Zn2MgO3 in I4/mmm, under uniaxial strain of -1.5% in the [001] direction by DFT (PBEsol) (remark: doubtful) => hole effective mass m_h* harmonically averaged over directions 1.089 m_0, tension-positive uniaxial stress -3.186 GPa
antifluorite lithium selenide, (001) biaxial strain, ε_∥ = +1.5%, ε_⊥ = 0 by LDA+SOC => hole effective mass m_h* harmonically averaged over directions 0.543 m_0
GaBNP in P3m1, (0001) biaxial strain, ε = +3.6% by TPSS (remark: doubtful: the gap is so narrow that the bands may be inverted) => hole effective mass m_h* harmonically averaged over directions 0.363 m_0
zinc blende Si0.5Ge0.5 in F-43m, (001) biaxial strain, ε = +1% by DFT-LDA => hole effective mass m_h* harmonically averaged over directions 0.155 m_0, E_strain 2.067 meV atom⁻¹, ⟨σ_∥⟩ (tension positive) 1.585 GPa
wurtzite aluminum phosphide by AM05 => hole effective mass m_h* harmonically averaged over directions 0.435 m_0
potassium bromide (KBr) in Fm-3m, at the lattice parameters of RbBr by PBE+SOC => hole effective mass m_h* harmonically averaged over directions 1.498 m_0
calcite-type aluminum orthoborate by DFT (PBEsol) => hole effective mass m_h* harmonically averaged over directions 1.253 m_0, VRH shear modulus G 143.2 GPa, VRH-averaged elastic modulus E 352.2 GPa, elastic stiffness constant C11 506.8 GPa, elastic stiffness constant C12 145.4 GPa
ReO3-type tungsten trioxide, under uniaxial strain of -4.5% in the [001] direction by DFT (PBE) (remark: doubtful) => hole effective mass m_h* harmonically averaged over directions 1.752 m_0
ordered Al0.6Ga0.4As0.2Sb0.8 in Cm by DFT (PBE) => hole effective mass m_h* harmonically averaged over directions 0.114 m_0
Zr2N2S in P-3m1 by DFT-LDA => hole effective mass m_h* harmonically averaged over directions 0.410 m_0
berndtite (tin disulfide) in P-3m1, (0001) biaxial strain, ε = -1% by PBE+D3(BJ) => hole effective mass m_h* harmonically averaged over directions 0.899 m_0, VRH shear modulus G 23.57 GPa, VRH-averaged elastic modulus E 58.56 GPa, elastic stiffness constant C11 135.0 GPa, elastic stiffness constant C12 35.97 GPa
ordered In0.5Al0.5N in R3m, (0001) biaxial strain, ε = +3% by DFT (PBE) => hole effective mass m_h* harmonically averaged over directions 0.315 m_0
ordered Sc0.5Ga0.5N in C2/m by GLLB-SC (remark: doubtful) => hole effective mass m_h* harmonically averaged over directions 0.492 m_0
ZrSiC2 in Cm by DFT (PBE) => hole effective mass m_h* harmonically averaged over directions 1.626 m_0
tantalum pentoxide (Ta2O5) in Cmmm, (100) biaxial strain, ε = +0.5% by DFT (r2SCAN) => hole effective mass m_h* harmonically averaged over directions 2.158 m_0, E_strain 0.992 meV atom⁻¹, ⟨σ_∥⟩ (tension positive) 2.556 GPa
AlGaO3 in R3c by WC => hole effective mass m_h* harmonically averaged over directions 1.491 m_0
AlYN2 in P3m1 by DFT-LDA => hole effective mass m_h* harmonically averaged over directions 1.901 m_0
tetragonal barium titanate in P4mm by DFT-LDA (remark: doubtful) => hole effective mass m_h* harmonically averaged over directions 1.221 m_0
Hf2SrSnO6 in Amm2 by DFT (r2SCAN) (remark: doubtful) => hole effective mass m_h* harmonically averaged over directions 2.433 m_0
BAl2P2As in I-4m2 by DFT (PBEsol) => hole effective mass m_h* harmonically averaged over directions 0.288 m_0, VRH shear modulus G 53.26 GPa, VRH-averaged elastic modulus E 135.2 GPa, elastic stiffness constant C11 176.4 GPa, elastic stiffness constant C12 36.04 GPa
ordered Cd0.5Zn0.5Se in P-4m2 by revPBE => hole effective mass m_h* harmonically averaged over directions 0.188 m_0
Zn2CaP2 in P-3m1 by DFT (PBE) => hole effective mass m_h* harmonically averaged over directions 0.222 m_0
ordered Ga0.4Al0.6P0.6As0.4 in Cm, (100) biaxial strain, ε = -1.5% by DFT (PBE) => hole effective mass m_h* harmonically averaged over directions 0.246 m_0, E_strain 4.993 meV atom⁻¹, ⟨σ_∥⟩ (tension positive) -2.420 GPa
MgSrBaTeO6 in F-43m by DFT (PBE) => hole effective mass m_h* harmonically averaged over directions 1.185 m_0